DFT results

Ag2GaAlSe4 (space group I-4) by DFT (r2SCAN) -> cell volume per atom 24.7 A^3/atom